First-principles data

crystal	method	Tc from the isotropic Eliashberg equations using r2SCAN with any SOC correction applied [K]
anti-CdI2-type OTi2	isotropic Eliashberg theory in r2SCAN	0.0